Calculated properties

With Boltzmann equation in PET-MAD, on a structure that the potential relaxed and DFT didn't, we obtain for cubic K₃SbS₃ (potassium thioantimonite) (space group P2₁3, no. 198) (temperature: 300) an off-diagonal share of the lattice thermal conductivity at 300 K in an MLIP-based BTE calculation of 44.15 %, a 4-phonon scattering normalised by total scattering for heat-transporting modes at 300 K (phonon Boltzmann equation, MLFF) of 12.7 %, a phonon mean free path at 50% cumulative lattice thermal conductivity at 300 K (BTE, machine-learning potential) of 6.5 nm, an aa component of the lattice thermal conductivity tensor at 300 K (phonon Boltzmann equation, ML interatomic potential) of 0.37 W/m-K, a lattice thermal conductivity along the b axis at 300 K from the Boltzmann transport equation with a machine-learning potential of 0.37 W/m-K and a c-axis lattice thermal conductivity at 300 K from the Boltzmann transport equation with a machine-learned potential of 0.37 W/m-K.
With Boltzmann equation in PET-MAD, on a structure that the potential relaxed and DFT didn't, we obtain for orthorhombic LaBO₃ (lanthanum borate) (space group Pnma, no. 62) (temperature: 300) an off-diagonal share of the lattice thermal conductivity at 300 K in an MLIP-based BTE calculation of 9.68 %, a 4-phonon scattering normalised by total scattering for heat-transporting modes at 300 K (phonon Boltzmann equation, MLFF) of 5.6 %, a phonon mean free path at 50% cumulative lattice thermal conductivity at 300 K (BTE, machine-learning potential) of 13.2 nm, an aa component of the lattice thermal conductivity tensor at 300 K (phonon Boltzmann equation, ML interatomic potential) of 3.08 W/m-K, a lattice thermal conductivity along the b axis at 300 K from the Boltzmann transport equation with a machine-learning potential of 3.34 W/m-K and a c-axis lattice thermal conductivity at 300 K from the Boltzmann transport equation with a machine-learned potential of 3.67 W/m-K.
Calculations on cubic BeCo₂O₄ (space group Fd3̄m, no. 227) (temperature: 300) with Boltzmann equation in PET-MAD, on a structure that the potential relaxed and DFT didn't yield an off-diagonal share of the lattice thermal conductivity at 300 K in an MLIP-based BTE calculation of 0.86 %, a 4-phonon scattering normalised by total scattering for heat-transporting modes at 300 K (phonon Boltzmann equation, MLFF) of 2.1 %, a phonon mean free path at 50% cumulative lattice thermal conductivity at 300 K (BTE, machine-learning potential) of 104.0 nm, an aa component of the lattice thermal conductivity tensor at 300 K (phonon Boltzmann equation, ML interatomic potential) of 68.76 W/m-K, a lattice thermal conductivity along the b axis at 300 K from the Boltzmann transport equation with a machine-learning potential of 68.76 W/m-K and a c-axis lattice thermal conductivity at 300 K from the Boltzmann transport equation with a machine-learned potential of 68.76 W/m-K.
With Boltzmann equation in PET-MAD, on a structure that the potential relaxed and DFT didn't, we obtain for Ga3O4 (space group P2/m) (temperature: 300) an off-diagonal share of the lattice thermal conductivity at 300 K in an MLIP-based BTE calculation of 4.00 %, a 4-phonon scattering normalised by total scattering for heat-transporting modes at 300 K (phonon Boltzmann equation, MLFF) of 8.0 %, a phonon mean free path at 50% cumulative lattice thermal conductivity at 300 K (BTE, machine-learning potential) of 37.6 nm, an aa component of the lattice thermal conductivity tensor at 300 K (phonon Boltzmann equation, ML interatomic potential) of 4.35 W/m-K, a lattice thermal conductivity along the b axis at 300 K from the Boltzmann transport equation with a machine-learning potential of 10.83 W/m-K and a c-axis lattice thermal conductivity at 300 K from the Boltzmann transport equation with a machine-learned potential of 6.73 W/m-K.
Calculations on rock-salt LaP (space group Fm-3m) (temperature: 300) with Boltzmann equation in PET-OMat, on a structure that the potential relaxed and DFT didn't yield an off-diagonal share of the lattice thermal conductivity at 300 K in an MLIP-based BTE calculation of 1.00 %, a 4-phonon scattering normalised by total scattering for heat-transporting modes at 300 K (phonon Boltzmann equation, MLFF) of 8.0 %, a phonon mean free path at 50% cumulative lattice thermal conductivity at 300 K (BTE, machine-learning potential) of 40.4 nm, an aa component of the lattice thermal conductivity tensor at 300 K (phonon Boltzmann equation, ML interatomic potential) of 11.08 W/m-K, a lattice thermal conductivity along the b axis at 300 K from the Boltzmann transport equation with a machine-learning potential of 11.08 W/m-K and a c-axis lattice thermal conductivity at 300 K from the Boltzmann transport equation with a machine-learned potential of 11.08 W/m-K.